Computed values

When Ag2Y3Si4 in C2/m, #12 is calculated with DFT-r2SCAN, the conventional cell volume (18 atoms) is 363.1 Å³ and the volume per atom is 20.17 Å³.
We ran DFT-PBEsol on ZnAu2Cl4 in I-42m, #121 and found that its conventional cell volume (Z = 2) is 367.4 Å³.
We ran DFT-HSE06 on Ni5Ag in Cmmm, #65 (remark: doubtful: the cell isn't fully relaxed) and found that its conventional cell volume is 157.0 Å³ and its number of formula units Z is 2.
We ran DFT-r2SCAN on Zn2Pt5Si in Pbam, #55 and found that its conventional cell volume (16 atoms) is 229.8 Å³.
When dititanium nitride (Ti2N) in P-3m1, #164 is calculated with DFT-HSE06, the conventional cell volume (Z = 1) is 36.42 Å³ and the volume per atom is 12.14 Å³.
We ran HSEsol on AcCsPo2 in R3m, #160 and found that its conventional cell volume (hexagonal axes) is 570.1 Å³ and its number of formula units Z is 3.
When Ru2Ni in Immm, #71 is calculated with DFT-PBEsol, the conventional cell volume (Z = 2) is 74.46 Å³.
When Be4Ni2Co3P in P4/nmm, #129 is calculated with DFT-r2SCAN, the conventional cell volume is 176.2 Å³ and the number of atoms in the cell is 20.